DFT results

Compound & Theory & Shortest distance across [Å] & Interface dipole [eV] \\
\hline
film of Bi(01-12) on monoclinic BiVO4(11-1) & r2SCAN+rVV10 & 2.85 & -0.119 \\